crystal  symmetry  system  theory  remark  result
CrSn(PO4)2  #11  -  r²SCAN+U  -  bulk modulus B0 42 GPa
Zn4Te3Se  #31  -  hybrid DFT (HSE06)  -  calculated smallest direct gap 2.21 eV; calculated band gap with SOC 1.95 eV
Ca4AuZn  #123  neutral argon interstitial defect (Ar_i), 24 atoms/cell  TM  -  mean density of states in a window of roughly ±0.4 eV centred on EF 0.748 states/eV per atom
NaMgHSe  #166  -  r²SCAN + SOC  -  energy separation of the spin-split valence bands 0.00 meV; coefficient α of the SOC-induced valence-band spin splitting 0.00 eV Å; conduction-band spin splitting 0.00 meV; linear spin-splitting coefficient of the conduction band 0.00 eV Å
Cs2Na2CeSe4  #12  -  r²SCAN+rVV10  -  electron effective mass for density of states calculations 33 m_e; Nc at room temperature 4.7e+21 cm^-3; E_CB2 − E_CB1 0.01 eV; hole effective mass 2.4 m_e; density of states effective mass of holes 2.5 m_e; VB effective density of states at room temperature 9.9e+19 cm^-3
BaAgF4  C2/c  -  DFT (r2SCAN)  -  T_Curie 11 K; magnetic ordering temperature in the mean-field approximation 21 K; Curie–Weiss temperature 21 K; magnon bandwidth 22 meV; spin-wave exchange stiffness D 16 meV Å²; exchange stiffness 0.07 pJ/m
AgMgGaSe3  #8  CB electrons  HSE06 + SOC  -  peak τ-scaled power factor σS²/τ at 600 K under the constraint abs(S) ≥ 100 μV K⁻¹ 4.5 ×10¹⁰ W/(m K² s); peak τ-scaled power factor σS²/τ at 900 K under the constraint abs(S) ≥ 100 μV K⁻¹ 9.6 ×10¹⁰ W/(m K² s)
LaNbO4  I41/a  at 600 K  DFT (r2SCAN)  -  size of cubic forces relative to harmonic forces in per cent for classical thermal motion 21; four-phonon percentage of the total scattering rate of heat-carrying phonons 11; coherences' conductivity κC as a percentage of total lattice thermal conductivity 33
LaBi3Se6  P21/m  interstitial Se, in the growth that favours it most  r²SCAN+rVV10 with HSE06 band edges  further charges may be stable  formation energy E_f of the defect with charge 0 for a Fermi level at the top of the valence band 1.53 eV; formation energy E_f of the defect with charge -1 for a Fermi level at the top of the valence band 3.12 eV; formation energy E_f of the defect with charge -2 for a Fermi level at the top of the valence band 3.87 eV
AgBi3O2(PO4)2  #1  silver-on-bismuth antisite (Ag_Bi), Wyck. 1a, frac. coords. 0.18 0.59 0.07  r²SCAN with HSE06 band edges  further charges may be stable  N_unpaired (q = -1) 1; N_unpaired (q = -2) 0.00
C16 copper dialuminide  -  300 K  DFT (r2SCAN)  -  size of cubic forces relative to harmonic forces in per cent for classical thermal motion 21; four-phonon percentage of the total scattering rate of heat-carrying phonons 7; coherences' conductivity κC as a percentage of total lattice thermal conductivity 4
Mn3V(PO4)6(10-11)  #146  top layer half a plane of O, then O and Mn  DFT (r2SCAN)  -  work function Φ 8.34 eV
BaPtAuZn2  #107  -  DFT (r2SCAN)  -  Ba-5d N(EF) per eV per Ba atom 0.63; Pt-5d N(EF) per eV per Pt atom 0.22; Au-5d N(EF) per eV per Au atom 0.064; Zn-3d N(EF) per eV per Zn atom 0.006
BaGeO  R-3m  on the lattice of BaGeF  HSE12s  -  calculated band-gap energy 0.00 eV
V4N3  I4/mmm  -  DFT (r2SCAN)  -  CIE 1976 lightness 83; a* -1; color parameter b* 3; CIELAB chroma C* 4
InAl2GaSb3As  Pm  +1% biaxial strain in the (001) plane  SG4  -  V/N 28.9 Å³/atom
La2YFeSn  P4/mmm  -  DFT (r2SCAN)  -  average Bader volume per La atom 25.2 Å^3; average Bader volume per Y atom 18.9 Å^3; average Bader volume per Fe atom 19.9 Å^3; average Bader volume per Sn atom 48.6 Å^3
MgCu2-type ScNi2  -  -  phonons alone in r²SCAN, at 300 K  -  electron MFP at room temperature from r²SCAN 5.8 nm
MnFe8  #139  -  DFT (r2SCAN)  -  N(EF) 0.70 per eV per atom
MgGa2SnO6  #146  -  r²SCAN50  -  calculated widest DOS gap near the Fermi level EF 7.756 eV; calculated ε(lowest unoccupied) − ε(highest occupied) 7.756 eV
YHf2N3  P-3m1  (0001) surface  DFT (r2SCAN)  -  surface energy per unit area 2.24 J/m^2
Pb2CdSnCl8  #10  -  r²SCAN+rVV10  -  EFG Vzz (Pb) -4.14 ×10²¹ V/m²; Pb-site field-gradient asymmetry parameter 0.96; EFG Vzz (Cd) 1.87 ×10²¹ V/m²; Cd-site field-gradient asymmetry parameter 0.60; EFG Vzz (Sn) 3.87 ×10²¹ V/m²; Sn-site field-gradient asymmetry parameter 0.28
Mg4Pt5Sb4  #160  -  DFT (r2SCAN)  -  dNN(Mg–Pt) 2.66 Å; dNN(Pt–Sb) 2.68 Å
AlAs3O9  #9  -  DFT (r2SCAN)  -  average Bader volume per Al atom 3.2 Å^3; average Bader volume per As atom 7.9 Å^3; average Bader volume per O atom 15.7 Å^3
Sr2NbVO6  I4/m  -  r²SCAN+U  -  dNN(Nb–O) 1.98 Å; dNN(V–O) 1.98 Å; dNN(Sr–O) 2.63 Å
SnB2O3F2  P31m  -  vdW-DF2  -  minimum optical phonon frequency ω_min at the Γ point (imaginary modes negative) 103.5 cm-1
Cs2SeF6  #164  -  r²SCAN shifted to the HSE06 gap  -  ordinary-ray index of refraction at a wavelength of 589 nm 1.68; index of refraction along c at a wavelength of 589 nm 1.66
La3SbO7  #63  -  DFT (r2SCAN)  -  one-dimensional rms displacement of La atoms at 0 K 0.034 Å; one-dimensional rms displacement of Sb atoms at 0 K 0.029 Å; one-dimensional rms displacement of O atoms at 0 K 0.060 Å
Ga16Al15BAs32  #121  -  r²SCANh  -  magnetic moment 0.00 μ_B/atom
KNiTc2O8  C2/m  -  r²SCAN+U  -  ρλ product along the least favorable axis 715 ×10⁻¹⁶ Ω m²; degree of transport spin polarisation -100 %
SnGe3O8  #71  CB electrons  r²SCAN + SOC  -  peak thermoelectric power factor per relaxation time at room temperature 2.0 ×10¹⁰ W/(m K² s); peak thermoelectric power factor per relaxation time at 600 K 5.7 ×10¹⁰ W/(m K² s); peak thermoelectric power factor per relaxation time at 900 K 10 ×10¹⁰ W/(m K² s)
C12H12Eu2O16  P-1  -  hybrid DFT (HSE06)  -  calculated smallest direct gap 2.83 eV